Calculated properties

[r²SCAN] Bi3LaNi4O12 (#1) (remark: the magnetic order is undecided): magnetic moment = 4.0 μB/formula unit
[r²SCAN] LiNi7O8 (#225) (remark: the magnetic order is undecided): magnetic moment = 1.00 μB/formula unit